First-principles data

## tetragonal SiS2 [I-42d]
PET-OMAD-S (machine-learned potential) results
unit cell volume: 261.2 Å³
number of formula units Z: 4

## Sc3CoAl3Si2 (scandium cobalt aluminum silicide) [P-62m]
r²SCAN results
conventional cell volume (9 atoms): 147.6 Å³
volume per atom: 16.40 Å³